First-principles data

Within r2SCAN, V2W2Mo3 (C2/m) is found to have an elastic constant (C44) of 101 GPa, an elastic constant (C55) of 109 GPa, an elastic constant (C66) of 145 GPa, an elastic constant (C15) of -10.9 GPa, an elastic constant (C25) of -18.3 GPa and an elastic constant (C35) of 31.8 GPa.

BaSiSe3 (C2/m) was studied in r2SCAN+rVV10, where its elastic constant (C11) equals 41.1 GPa, its elastic constant (C12) equals 19.8 GPa, its elastic constant (C13) equals 26.4 GPa, its elastic constant (C22) equals 75.4 GPa, its elastic constant (C23) equals 24.6 GPa and its elastic constant (C33) equals 45.7 GPa.

Within r2SCAN+rVV10 and r2SCAN, Ag2(NH3)4SO4 (P-421c) is found to have an elastic constant (C11) of 40.7 GPa, an elastic constant (C12) of 22.4 GPa, an elastic constant (C13) of 26.3 GPa, an elastic constant (C33) of 58.7 GPa, an elastic constant (C44) of 10.2 GPa and an elastic constant (C66) of 13.1 GPa. As measured, it has a C11 of 34.09 GPa (single crystal, 293 K), a C12 of 18.96 GPa (single crystal, 293 K), a C13 of 18.3 GPa (single crystal, 293 K), a C33 of 42.57 GPa (single crystal, 293 K), a C44 of 7.9 GPa (single crystal, 293 K) and a C66 of 11.6 GPa (single crystal, 293 K).

USrO4 (R-3m) was studied in r2SCAN, where its elastic constant (C11) equals 210 GPa, its elastic constant (C12) equals 148 GPa, its elastic constant (C13) equals 96.4 GPa, its elastic constant (C33) equals 225 GPa, its elastic constant (C44) equals 89.7 GPa and its elastic constant (C14) equals 9.1 GPa.

Within r2SCAN+rVV10, Bi4Se5S (C2/m) is found to have an elastic constant (C46) of -9.2 GPa.

Within r2SCAN+U, V5CuO12 (C2) is found to have an elastic constant (C46) of -3.9 GPa.

Within r2SCAN, Al4Mg2Si5O18 (Cccm) is found to have an elastic constant (C11) of 212 GPa, an elastic constant (C12) of 97.6 GPa, an elastic constant (C13) of 98.1 GPa, an elastic constant (C22) of 218 GPa, an elastic constant (C23) of 93.2 GPa and an elastic constant (C33) of 190 GPa.

Cd(CH4N2S)2(SCN)2 (P-1) was studied in r2SCAN+rVV10, where its elastic constant (C24) equals -3.9 GPa, its elastic constant (C25) equals 2.1 GPa, its elastic constant (C26) equals -6.8 GPa, its elastic constant (C34) equals -3.0 GPa, its elastic constant (C35) equals 3.2 GPa and its elastic constant (C36) equals -10.1 GPa.